Computed values

Task: estimate the r2SCAN meta-GGA result for Na$_3$Mn$_2$PuSe$_6$ (C2/m, No. 12).
Answer: Mn 3d PDOS at E$_F$ (states/eV/Mn atom) 0.33, Pu 6d PDOS at E$_F$ (states/eV/Pu atom) 0.059, Pu 5f PDOS at E$_F$ (states/eV/Pu atom) 0.38 and Se 4p PDOS at E$_F$ (states/eV/Se atom) 0.36

Task: estimate the GGA-PBEsol result for Ag$_3$Cu$_2$ (P4mm, No. 99).
Answer: mean atomic volume 14.6 Å³/atom